Computed values

| Crystal | Symmetry | Functional | Result |
|---|---|---|---|
| monoclinic CaNb2O6 | C2/m | r2SCAN meta-GGA | unit cell volume 248.0 Å³; number of atoms in the cell 18 |
| tetragonal As4Hg3Na4Zn | I-42m | PET-OMat-S (machine-learned potential) | unit cell volume 575.3 Å³; number of atoms in the cell 24; volume per atom 23.97 Å³ |
| tetragonal Pb2S2SnTe | I4/mmm | PET-MAD-S 1.6 (machine-learned potential) | unit cell volume (12 atoms) 343.4 Å³; volume per atom 28.62 Å³ |
| Pb2SnF6 | Imm2 | DFT (PBE) | unit cell volume (18 atoms) 324.7 Å³ |
| orthorhombic La2MgO4 | Cmce | DFT (PBEsol) | unit cell volume (Z = 4) 378.2 Å³ |
| orthorhombic GaNiV4 | Cmmm | r2SCAN meta-GGA | unit cell volume 156.6 Å³; number of formula units Z 2 |
| TiSiO4 | I-4 | rigid-ion Morse (force field) | unit cell volume 240.2 Å³; number of atoms in the cell 12 |
| rhombohedral Ge5Si3Sn2 | R3m | r2SCANh | unit cell volume (hexagonal axes) 718.9 Å³; number of formula units Z 3; volume per atom 23.96 Å³ |